DFT results

| Crystal | Space group | Case | Functional | Remark | Result |
|---|---|---|---|---|---|
| chalcopyrite CuBS2 | - | n-type carriers | r2SCAN + spin-orbit coupling | - | Seebeck coefficient at 900 K and a carrier concentration of 1e+18 cm⁻³ -597 uV/K; Seebeck coefficient at 900 K and a carrier concentration of 1e+19 cm⁻³ -402 uV/K; Seebeck coefficient at 900 K and a carrier concentration of 1e+20 cm⁻³ -232 uV/K; Seebeck coefficient at 900 K and a carrier concentration of 1e+21 cm⁻³ -108 uV/K |
| zinc azide | P2_1/c | n-type carriers | r2SCAN + spin-orbit coupling | The electrons are so heavy that they may hop rather than move in bands, which the calculation assumes | Seebeck coefficient at 900 K and a carrier concentration of 1e+18 cm⁻³ -783 uV/K; Seebeck coefficient at 900 K and a carrier concentration of 1e+19 cm⁻³ -585 uV/K; Seebeck coefficient at 900 K and a carrier concentration of 1e+20 cm⁻³ -386 uV/K; Seebeck coefficient at 900 K and a carrier concentration of 1e+21 cm⁻³ -185 uV/K |
| lutetium pyrosilicate | P4_32_12 | n-type carriers | r2SCAN + spin-orbit coupling | - | Seebeck coefficient at 900 K and a carrier concentration of 1e+18 cm⁻³ -550 uV/K; Seebeck coefficient at 900 K and a carrier concentration of 1e+19 cm⁻³ -353 uV/K; Seebeck coefficient at 900 K and a carrier concentration of 1e+20 cm⁻³ -172 uV/K; Seebeck coefficient at 900 K and a carrier concentration of 1e+21 cm⁻³ -62 uV/K |
| Sr2SiSe2S2 | P2_1/m | n-type carriers | r2SCAN + spin-orbit coupling | - | Seebeck coefficient at 900 K and a carrier concentration of 1e+18 cm⁻³ -638 uV/K; Seebeck coefficient at 900 K and a carrier concentration of 1e+19 cm⁻³ -440 uV/K; Seebeck coefficient at 900 K and a carrier concentration of 1e+20 cm⁻³ -250 uV/K; Seebeck coefficient at 900 K and a carrier concentration of 1e+21 cm⁻³ -101 uV/K |
| AgCuS | Pnma | electrons | r2SCAN + spin-orbit coupling | The undoped crystal's own electrons and holes change the coefficient by 10 μV/K or more up to 10¹⁸ per cm³ at 600 K and up to 10¹⁹ at 900 K, and the second set's often at heavier doping and lower temperature too. Those values hang on the gap, and on giving electrons and holes the same relaxation time. r2SCAN usually makes a gap too narrow | Seebeck coefficient at 900 K and a carrier concentration of 1e+18 cm⁻³ -136 uV/K; Seebeck coefficient at 900 K and a carrier concentration of 1e+19 cm⁻³ -418 uV/K; Seebeck coefficient at 900 K and a carrier concentration of 1e+20 cm⁻³ -344 uV/K; Seebeck coefficient at 900 K and a carrier concentration of 1e+21 cm⁻³ -156 uV/K |
| Cu3NbO4 | I-42m | n-type carriers | r2SCAN + spin-orbit coupling | The undoped crystal's own electrons and holes change the coefficient by 10 μV/K or more up to 10¹⁹ per cm³ at 300 K, up to 10²⁰ at 600 K and up to 10²⁰ at 900 K, and the second set's often at heavier doping and lower temperature too. Those values hang on the overlap, and on giving electrons and holes the same relaxation time. r2SCAN can close a real gap. HSE06 gives these bands a gap of 1.35 eV | Seebeck coefficient at 900 K and a carrier concentration of 1e+18 cm⁻³ -85 uV/K; Seebeck coefficient at 900 K and a carrier concentration of 1e+19 cm⁻³ -85 uV/K; Seebeck coefficient at 900 K and a carrier concentration of 1e+20 cm⁻³ -86 uV/K |
| Bi3SbS6 | P2_1/m | holes | r2SCAN + spin-orbit coupling | The undoped crystal's own electrons and holes change the coefficient by 10 μV/K or more up to 10¹⁹ per cm³ at 900 K, and the second set's often at heavier doping and lower temperature too. Those values, of which some even have their sign reversed, hang on the gap, and on giving electrons and holes the same relaxation time. r2SCAN usually makes a gap too narrow. HSE06 gives these bands a gap of 1.19 eV | Seebeck coefficient at 900 K and a carrier concentration of 1e+18 cm⁻³ -77 uV/K; Seebeck coefficient at 900 K and a carrier concentration of 1e+19 cm⁻³ 512 uV/K; Seebeck coefficient at 900 K and a carrier concentration of 1e+20 cm⁻³ 359 uV/K; Seebeck coefficient at 900 K and a carrier concentration of 1e+21 cm⁻³ 168 uV/K |
| Ag2GaAlO4 | P-3m1 | n-type carriers | r2SCAN + spin-orbit coupling | - | Seebeck coefficient at 900 K and a carrier concentration of 1e+18 cm⁻³ -540 uV/K; Seebeck coefficient at 900 K and a carrier concentration of 1e+19 cm⁻³ -344 uV/K; Seebeck coefficient at 900 K and a carrier concentration of 1e+20 cm⁻³ -161 uV/K |